1. NiPdSe2 (P-1): DFT-r2SCAN states at the Fermi level per eV per atom of its element (Ni 3d) 0.091, states at the Fermi level per eV per atom of its element (Pd 4d) 0.032, states at the Fermi level per eV per atom of its element (Se 4p) 0.072